{"compound": "yttrium indium oxide Y3InO6", "space_group": "Cmc21, orthorhombic", "system": "calculated at 300 K", "method": "DFT (r2SCAN)", "frequency at which the normalised accumulated lattice thermal conductivity for 100 nm crystallites reaches 50% [cm-1]": 81, "frequency at which the normalised accumulated lattice thermal conductivity for 100 nm crystallites reaches 90% [cm-1]": 251}
{"compound": "magnesium vanadium oxide MgV3O8", "space_group": "C2/c, monoclinic", "method": "r2SCAN+U", "CBM effective mass [m0]": 14.00}
{"compound": "Ti-Au-Zn compound Ti3AuZn2", "space_group": "P4/mmm, tetragonal", "method": "DFT (r2SCAN)", "E_form [eV/atom]": -0.3}
{"compound": "Na2Zr7N10", "space_group": "C2/m", "system": "(100) surface", "method": "DFT (r2SCAN)", "surface energy per unit area [J/m²]": 1.1}
{"compound": "hexagonal lanthanum oxide", "system": "complex formed by a Zr-for-La substitution and the H interstitial", "method": "hybrid DFT (HSE06)", "remark": "a level of Zr_La(0) may be missing", "association energy for neutral pair from neutral constituents (energy released on pairing) [eV]": 3.45}
{"compound": "KCuMgS2", "space_group": "P2/c", "method": "r2SCAN shifted to the HSE06 gap", "refractive index (589 nm, nearly ⊥ bc plane)": 2.06, "n(589 nm) at 3° from c": 2.09, "RI at 589 nm (along b)": 2.12}
{"compound": "C10H12INO6S", "space_group": "P1", "method": "r2SCAN+rVV10", "nitrogen 2p occupation number per atom": 3.9, "centroid of the occupied N 2p PDOS (E_VBM = 0) [eV]": -4.17, "sulfur 3p occupation number per atom": 1.6, "centroid of the occupied S 3p PDOS (E_VBM = 0) [eV]": -6.89, "iodine 5p occupation number per atom": 2.6, "centroid of the occupied I 5p PDOS (E_VBM = 0) [eV]": -4.66}
{"compound": "cesium lithium americium iodide Cs2LiAmI6", "space_group": "Fm-3m, cubic", "method": "r2SCAN+rVV10", "cesium 5p occupation number per atom": 6.0, "centroid of the occupied Cs 5p PDOS (E_VBM = 0) [eV]": -7.84, "americium 6d occupation number per atom": 2.1, "americium 5f occupation number per atom": 6.4, "centroid of the occupied Am 5f PDOS (E_VBM = 0) [eV]": -0.92, "iodine 5p occupation number per atom": 5.4}